Calculated properties

Q: What does r²SCAN give for tetragonal Ba7CsNb4O24Ta4 in P4mm, tetragonal?
A: The difference in reflectivity between polarization directions at a wavelength of 633 nm is 3 points and the redness minus yellowness (a* − b*) is 34.